Task: estimate the PBEsol result for CaZrSO6 (P312).
Answer: unit cell volume 107.9 Å³ and number of formula units Z 1

Task: estimate the LDA result for titanium germanide (Ti₂Ge) (Fd3̄m, no. 227).
Answer: volume of the unit cell 811.9 Å³ and number of formula units Z 16

Task: estimate the PBEsol result for scandium indium aluminum oxide (ScInAl₂O₆) (Cm, no. 8).
Answer: volume of the unit cell (20 atoms) 230.8 Å³ and volume per atom 11.54 Å³

Q: What does Stillinger-Weber (force field) give for Cd2Zn3STe4 (R3m)?
A: The cell volume (hexagonal axes, 30 atoms) is 852.8 Å³.

Task: estimate the optB86b-vdW result for NbWC (P4/nmm).
Answer: volume of the unit cell (6 atoms) 78.86 Å³

Q: What does r2SCAN give for sodium scandium sulfide (NaScS₂) (R3̄m, no. 166)?
A: The unit cell volume (hexagonal axes) is 241.2 Å³, the number of formula units Z is 3 and the volume per atom is 20.10 Å³.

Task: estimate the r2SCAN0 result for SiO2 (Pa-3).
Answer: unit cell volume (72 atoms) 1116 Å³ and volume per atom 15.50 Å³

Task: estimate the SevenNet-0 (machine-learned potential) result for rubidium tantalum niobium oxide (Rb₄Ta₃NbO₁₂) (Im3̄m, no. 229).
Answer: conventional cell volume 542.9 Å³ and number of formula units Z 2

Q: What does PET-OMat-S (machine-learned potential) give for hafnium tantalum niobium carbide (Hf₂TaNb₂C₅) (C2/m, no. 12)?
A: The unit cell volume is 235.5 Å³ and the number of formula units Z is 2.

Q: What does r2SCAN+rVV10 give for Ba₂HS₅U (Cmc2₁, no. 36)?
A: The volume of the unit cell is 913.7 Å³, the number of atoms in the cell is 36 and the volume per atom is 25.38 Å³.

Q: What does HSE06 give for cadmium scandium oxide (Cd₂Sc₂O₅) (R3m, no. 160)?
A: The unit-cell volume (hexagonal axes) is 375.7 Å³ and the number of atoms in the cell is 27.

Q: What does r2SCAN give for silver gallium zirconium oxide (AgGa₂ZrO₆) (P2/m, no. 10)?
A: The unit cell volume (10 atoms) is 154.2 Å³.

Q: What does LDA give for ordered Cs₀.₅Rb₁.₅Te (P4̄m2, no. 115)?
A: The volume of the conventional unit cell is 292.3 Å³ and the number of atoms in the cell is 6.

Task: estimate the r2SCAN result for Ni4CuAl3 (R-3m).
Answer: unit cell volume (hexagonal axes, 24 atoms) 275.8 Å³

Task: estimate the r2SCAN+rVV10 result for As₃O₆Sb (P4₃32, no. 212).
Answer: cell volume 1305 Å³ and number of formula units Z 8

Q: What does PBE give for BrCdInS₂ (C2/m, no. 12)?
A: The volume of the conventional unit cell (20 atoms) is 505.3 Å³.

Q: What does HSE06 give for AsCaMnPRh (Imm2, no. 44)?
A: The volume of the unit cell is 160.8 Å³ and the number of atoms in the cell is 10.

Q: What does revTPSS give for chalcopyrite copper indium ditelluride?
A: The unit-cell volume is 479.8 Å³ and the number of formula units Z is 4.

Task: estimate the SOGGA11 result for Al₄As₃InN₂ (R3m, no. 160).
Answer: unit-cell volume (hexagonal axes, Z = 3) 555.3 Å³

Q: What does r2SCAN+U give for lithium iron titanium oxide (LiFeTiO₄) (Cm, no. 8)?
A: The volume of the unit cell (Z = 8) is 589.1 Å³ and the volume per atom is 10.52 Å³.

Q: What does PBE give for the Zr-Cu compound Zr₂Cu (I4/mmm, no. 139)?
A: The volume of the unit cell (6 atoms) is 116.9 Å³ and the volume per atom is 19.49 Å³.

Task: estimate the HSE06 result for ordered Sn₀.₂₅Si₀.₇₅ (R3m, no. 160).
Answer: unit cell volume (hexagonal axes, 24 atoms) 563.0 Å³

Q: What does EAM (force field) give for the Ti-Ta-Mo compound TiTa₂Mo₅ (I4/mmm, no. 139)?
A: The unit cell volume (Z = 2) is 260.8 Å³ and the volume per atom is 16.30 Å³.

Task: estimate the PBEsol result for WMo3 (P2/m).
Answer: unit cell volume 61.80 Å³, number of formula units Z 1 and volume per atom 15.45 Å³